{"compound": "IrSn/diamond(111) metal-semiconductor junction", "method": "r²SCAN with HSE06 band edges", "remark": "this method failed its lab check", "electron barrier height [eV]": 4.29, "hole barrier height [eV]": 1.00}
{"compound": "YSi(111)/Bi₂MoO₆(110) contact", "method": "r²SCAN+rVV10 with HSE06 band edges", "remark": "this method failed a lab check: a barrier's change between two metals on one substrate", "electron barrier height [eV]": 0.07, "hole barrier height [eV]": 2.97}
{"compound": "amorphous Nb₂O₅/GaAs", "method": "r²SCAN with hybrid band edges", "remark": "a learned potential made the glass; this method failed its lab check", "conduction-band edge of Nb₂O₅ above that of GaAs [eV]": 0.616, "valence-band edge of GaAs above that of Nb₂O₅ [eV]": 3.42}
{"compound": "Nb₃Se₄(101̄0)/Sr₂PdO₃(001) contact", "method": "r²SCAN+rVV10 with HSE06 band edges", "remark": "this method failed a lab check: a barrier's change between two metals on one substrate", "electron barrier height [eV]": 0.43, "hole barrier height [eV]": 1.60}
{"compound": "CuS₂(100)/Ba₂OTe(001) contact", "method": "r²SCAN+rVV10 with HSE06 band edges", "remark": "this method failed a lab check: a barrier's change between two metals on one substrate", "electron barrier height [eV]": 2.11, "hole barrier height [eV]": 0.306}
{"compound": "amorphous Si₃N₄/1L WS₂", "method": "r²SCAN with hybrid band edges", "remark": "a learned potential made the glass; this method failed its lab check", "conduction-band edge of Si₃N₄ above that of WS₂ [eV]": 1.307, "valence-band edge of WS₂ above that of Si₃N₄ [eV]": 1.258}
{"compound": "IrGa/CdTe(001) metal-semiconductor junction", "method": "r²SCAN with HSE06 band edges", "remark": "this method failed its lab check", "electron barrier height [eV]": 0.49, "hole barrier height [eV]": 0.75}
{"compound": "I4/mmm Y2BiO2(001) on P21/c La2Si2O7(011)", "method": "r²SCAN+rVV10 with HSE06 band edges", "remark": "this method failed a lab check: a barrier's change between two metals on one substrate", "electron barrier height [eV]": 5.63, "hole barrier height [eV]": 1.32}
{"compound": "MoSi₂/4H-SiC(0001) metal-semiconductor junction", "observed": "MoSi2 on SiC (6H): Schottky barrier for electrons 1 eV ((0001) face, n-type, Si-face, as-deposited sputtered contact)", "method": "r²SCAN with HSE06 band edges", "remark": "this method failed its lab check", "electron barrier height [eV]": 1.55, "hole barrier height [eV]": 1.58}
{"compound": "BeCo on 6H-SiC(0001)", "method": "r²SCAN with HSE06 band edges", "remark": "this method failed its lab check", "electron barrier height [eV]": 0.83, "hole barrier height [eV]": 2.08}
{"compound": "VIr₃(110)/Cu₂GeS₃(010) contact", "method": "r²SCAN+rVV10 with HSE06 band edges", "remark": "this method failed a lab check: a barrier's change between two metals on one substrate", "electron barrier height [eV]": 0.49, "hole barrier height [eV]": 0.74}
{"compound": "Pm-3m TmMg(110) on F-43m ZnS(110)", "method": "r²SCAN+rVV10 with HSE06 band edges", "remark": "this method failed a lab check: a barrier's change between two metals on one substrate; 4f levels left out", "electron barrier height [eV]": 0.778, "hole barrier height [eV]": 2.63}
{"compound": "amorphous Zr₀.₆Ga₀.₄O₁.₈/4H-SiC", "method": "r²SCAN with hybrid band edges", "remark": "a learned potential made the glass; this method failed a lab check: barrier for electrons", "conduction-band edge of Zr₀.₆Ga₀.₄O₁.₈ above that of 4H-SiC [eV]": 0.498}
{"compound": "TiRu(110)/ZnPdF₆(011̄2) contact", "method": "r²SCAN+rVV10 with HSE06 band edges", "remark": "this method failed a lab check: a barrier's change between two metals on one substrate", "electron barrier height [eV]": 0.77, "hole barrier height [eV]": 3.14}
{"compound": "Pnma IrGe(001) on Pca21 HfO2(100)", "method": "r²SCAN+rVV10 with HSE06 band edges", "remark": "this method failed a lab check: a barrier's change between two metals on one substrate", "electron barrier height [eV]": 1.85, "hole barrier height [eV]": 4.19}
{"compound": "V/Si(001) metal-semiconductor junction", "observed": "V on Si: Schottky barrier for electrons 0.7 eV (n-type)", "method": "r²SCAN with HSE06 band edges", "electron barrier height [eV]": 0.44, "hole barrier height [eV]": 0.68}